First-principles data

Q: What does derived from G0W0 with the Bethe-Salpeter equation (from r2SCAN) give for cubic perovskite KMgBr3?
A: The calculated mismatch between the optical gap and 5.2 eV is 0.17 eV.